Computed values

PBEsol gives BaSr2Bi2 in P-3m1 a single-crystal elastic constant C11 of 48.74 GPa, a single-crystal elastic constant C12 of 21.29 GPa, a single-crystal elastic constant C13 of 22.84 GPa, a single-crystal elastic constant C33 of 14.50 GPa and a single-crystal elastic constant C44 of 20.62 GPa. r2SCAN predicts that tetragonal BaY2PdO5 in P4/mbm has a linear thermal expansion coefficient αa at 300 K of 14.7 ×10⁻⁶ K⁻¹, an axial thermal expansivity (1/b)(db/dT) at 300 K of 14.7 ×10⁻⁶ K⁻¹ and a c-axis CTE at 300 K of 6.5 ×10⁻⁶ K⁻¹. r²SCAN+rVV10 predicts that cubic caesium bismuthide in Fm-3m (remark: has imaginary modes) has a maximum imaginary frequency in the phonon spectrum (given as negative) of -16 cm^-1, a maximum phonon frequency of 74 cm^-1 and an ωLO,max at Γ of 74 cm^-1. r2SCAN gives BaZn3F9 in P6/mmm a magnitude of CQ(Zn) of 6.00 MHz and a highest NQR transition frequency for Zn of 1.80 MHz. r2SCAN predicts that cubic CuTi2Se4 in Fd-3m has a stiffness matrix element C11 of 117 GPa, a stiffness matrix element C12 of 64.7 GPa and a stiffness matrix element C44 of 36.0 GPa. r²SCAN shifted to the HSE06 gap gives orthorhombic cesium orthoborate in Pbam a refractive index na at 589 nm of 1.74, a refractive index nb at 589 nm of 1.75 and a c-axis refractive index at 589 nm of 1.76. r²SCAN+rVV10 predicts that tetragonal Tl2MnSnTe4 in I-42m has a mean vibrational frequency of 87 cm^-1, a Debye temperature from the first moment of the phonon density of states of 167 K, a largest gap in the phonon spectrum of 18 cm^-1, an energy of zero-point lattice vibrations of 16.2 meV atom⁻¹ and a mass-specific isochoric heat capacity at 298 K of 0.179 kJ/(kg K). HSE06 gives HfTa2Co3Zn6 in Cmm2 (remark: doubtful: it includes the strain energy of another functional's geometry) a heat of formation of 0.07 eV atom⁻¹. r²SCAN+rVV10 gives KNa2Tl3I6 in C2/m a magnitude of CQ(Na) of 0.421 MHz and a highest NQR transition frequency for Na of 0.219 MHz. r²SCAN + spin-orbit coupling predicts that CdZnO2 in I-42d has a r2SCAN gap with SOC of 0.34 eV. r²SCAN shifted to the HSE06 gap gives orthorhombic CaAgF3 in Cmmm a refractive index na at 589 nm of 1.53, a refractive index nb at 589 nm of 1.54 and a c-axis refractive index at 589 nm of 1.59. r²SCAN+U gives monoclinic Cs2NaCoO4 in P21/m an electron DOS effective mass of 13 m_e, an effective density of states for electrons at T = 300 K of 1.1e+21 per cm³, an energy separation between the two lowest conduction bands of 0.00 eV, a hole effective mass of 6.1 m_e, an effective hole mass for density of states calculations of 8.1 m_e and an effective DOS Nv (T = 300 K) of 5.8e+20 per cm³.